DFT results

WVC₂ (Pmm2) was studied in r2SCAN+SOC, where its calculated electronic band gap equals 0.00 eV.

LaFe2C2 (I4/mmm) (+4.5% biaxial strain in the (001) plane, other dimensions held) was studied in HSE06 hybrid DFT, where its calculated electronic band gap equals 0.00 eV.

CsHgHfTe₃ (P-1) was studied in r2SCAN+rVV10, where its mean atoms-in-molecules (AIM) charge on Cs equals 0.78 e, its mean atoms-in-molecules (AIM) charge on Hg equals 0.02 e, its mean atoms-in-molecules (AIM) charge on Hf equals 1.87 e and its mean atoms-in-molecules (AIM) charge on Te equals -0.89 e.

A neutral missing S atom (v_S) in In₅As₃S₃ (Pmm2) (S-rich growth conditions) was studied in r2SCAN meta-GGA, where its energy of formation equals 1.27 eV.

Tl2AuAsBr6 (P1) was studied in r2SCAN+rVV10, where its ΔHf equals -0.58 eV/atom.

Co₂As₂O₇ (Cm) was studied in r2SCAN+U, where its n-type DOS effective mass equals 0.39 m_0, its CB effective density of states at 300 K equals 6.1e+18 cm⁻³, its splitting between the lowest CB and the next like-spin CB equals 0.80 eV, its hole effective mass mp* equals 16 m_0, its valence band DOS mass equals 18 m_0 and its effective valence band density of states (300 K) equals 2e+21 cm⁻³.

Within r2SCAN meta-GGA, LaNi3PdGa (P2/m) is found to have an elastic tensor component C46 of 16.5 GPa.

GeO₂ (100) (P4₂/mnm) covered by BaTiO₃ (100) (P4mm) was studied in r2SCAN+rVV10 with HSE06 band edges, where its valence band step from GeO₂ to BaTiO₃ equals 0.84 eV and its conduction band step from GeO₂ to BaTiO₃ equals 0.38 eV.

Pm-3m NdZn(100) on I-42m Zr3GeO8(001) was studied in r2SCAN+rVV10 with HSE06 band edges (remark: this method failed a lab check: a barrier's change between two metals on one substrate; 4f levels left out), where its barrier height ΦBn equals 0.562 eV and its barrier height ΦBp equals 5.15 eV.

Within SevenNet-0 (machine-learned potential), Sr₃TaVO₈ (R3m) is found to have a V/N of 15.6 Å^3/atom.

Within r2SCAN+rVV10, Al₂GeTe (I-42d) is found to have a V/N of 26.5 Å^3/atom.

KLiPuCl₆ (P-31c) was studied in r2SCAN+U, where its magnitude of ms(Pu) with SOC equals 3.68 μB and its total ms (with SOC) equals 3.86 μB per formula unit.

A neutral missing O atom (v_O) in MnSn₃O₈ (Pmmm) was studied in r2SCAN+rVV10, where its total magnetic moment difference (cell with one vacancy minus perfect cell) equals 2 μB.

Within r2SCAN meta-GGA, ScZrPt₆ (P4/mmm) is found to have a shear modulus G of 103 GPa, a modulus of elasticity of 268 GPa, a Poisson coefficient of 0.31, a theoretical density of 17 g/cm3, a B of 230 GPa and an elastic anisotropy (universal index) of 0.35.

Within r2SCAN+rVV10, BiUS₄ (P2/m) is found to have an energy separation to the next valence band of the same spin of 0.20 eV.

Ba₆Sc₂Al₄O₁₅ (P2/c) was studied in r2SCAN meta-GGA, where its elastic tensor component C44 equals 65.8 GPa, its elastic tensor component C55 equals 75.9 GPa, its elastic tensor component C66 equals 70.0 GPa, its elastic tensor component C15 equals 6.0 GPa, its elastic tensor component C25 equals 0.4 GPa and its elastic tensor component C35 equals -5.5 GPa.

Within r2SCAN shifted to the HSE06 gap + SOC, CsPbSeF (R-3m) is found to have a RI (long-wavelength limit) of 2.48, a high-frequency relative permittivity of 6.16, a real refractive index (589 nm) of 2.62, a Δn (long-wavelength limit) of 0.463, a birefringence Δn at 589 nm of 0.429 and a lowest photon energy with direct absorption coefficient α_dir ≥ 1 μm⁻¹ of 1.80 eV.

Ca₂LaBiO₆ (R-3) was studied in HSE06 hybrid DFT, where its calculated electronic band gap equals 3.91 eV.

Within r2SCAN meta-GGA, BaMgAl3 (I-4m2) is found to have a Ba-site Vzz of 4.74 ×10²¹ V/m², an asymmetry parameter of the electric field gradient at Ba of 0.00, a magnitude of the Ba quadrupole coupling constant of 27.1 MHz, a highest ν_NQR(Ba) of 13.5 MHz, a Mg-site Vzz of -1.24 ×10²¹ V/m² and an asymmetry parameter of the electric field gradient at Mg of 0.00.

CoRh₂Ga₄ (R-3m) was studied in r2SCAN meta-GGA, where its bulk modulus B equals 157 GPa.

GaTaO₄ (Pnc2) was studied in r2SCAN meta-GGA, where its V/N equals 10.6 Å^3/atom.

LaZrAs2 (R-3m) was studied in optB88-vdW, where its V/N equals 24.4 Å^3/atom.

Al₂CO (P-4m2) ((001) biaxial strain, ε = -1%) was studied in DFT (PBEsol) (remark: without LO-TO splitting), where its highest-frequency Γ mode without LO–TO splitting equals 812 1/cm.

A native O interstitial (Oᵢ) in Ca₉CdO₁₀ (C2/m) was studied in r2SCAN with HSE06 band edges, where its (+/0) charge transition level above the VBM equals 0.68 eV, its (+/0) charge transition level below the CBM equals 4.41 eV, its (0/2−) charge transition level above the VBM equals 3.32 eV and its (0/2−) charge transition level below the CBM equals 1.77 eV.

Sr2FeAlO6 (P4/mmm) (at 600 K) was studied in r2SCAN+U, where its median mean free path Λ of thermal energy carriers equals 6.0 nm, its median speed of heat-carrying phonons equals 3.5 km/s and its τ_median of heat-conducting phonons equals 2.0 ps.

Within r2SCAN meta-GGA, Pb2As2O5 (P21/c) is found to have an energy separation between the two highest valence bands of 0.00 eV.

Within HSE06 + SOC, conduction-band electrons in monoclinic Ag₃VO₄ is found to have a largest ratio of power factor to scattering time at 300 K of 7.8 ×10¹⁰ W/(m K² s), a largest ratio of power factor to scattering time at 600 K of 19 ×10¹⁰ W/(m K² s) and a largest ratio of power factor to scattering time at 900 K of 28 ×10¹⁰ W/(m K² s).

Tb₅Ag₂Bi (I4/mcm) was studied in r2SCAN meta-GGA, where its ΔHf equals -0.45 eV/atom.

CaNi₃ZnAl (P2/m) was studied in r2SCAN meta-GGA, where its ΔHf equals -0.34 eV/atom.

Within PET-MAD-S 1.6+D3(BJ) (machine-learned potential), C8H7NO2 (P21) (at 1 GPa) is found to have a lowest ω_opt(Γ) (< 0 if imaginary) of 55.77 1/cm.

Sr₆AlRu₂O₁₂ (C2/m) was studied in r2SCAN meta-GGA, where its magnitude of the Ru quadrupole coupling constant equals 29.8 MHz and its highest ν_NQR(Ru) equals 7.97 MHz.

RuO₂ in contact with BAs (001) was studied in r2SCAN with HSE06 band edges (remark: this method failed a lab check: a barrier's change between two contacts on one III–V crystal; this method failed a lab check: a barrier's change between two nitrides or other such compounds on Si or Ge), where its barrier height ΦBn equals 1.69 eV and its barrier height ΦBp equals 0.0672 eV.